First-principles data

We ran SevenNet-l3i5 (machine-learned potential) on Pt2Ni4Al3Ge3 (I4/mmm) (remark: doubtful: it relaxed to a cell whose proportions differ from the given one's by over 8%) and found that its cell volume is 318.9 Å³ and its number of atoms in the cell is 24.